We ran mBJ on B3N2P (I-4m2, #119) (-0.75% isotropic strain within the (110) plane) and found that its computed VBM–CBM gap is 2.25 eV.
We ran DFT-HSE06 on SrPF (Cmcm) and found that its computed VBM–CBM gap is 0.00 eV.
We ran DFT-HSE06 on SrCu4P2 (R-3m, #166) (using the BaCu4P2 cell parameters) and found that its computed VBM–CBM gap is 0.00 eV.
We ran DFT-r2SCAN on SiC2 (R-3m, #166) and found that its computed VBM–CBM gap is 1.07 eV.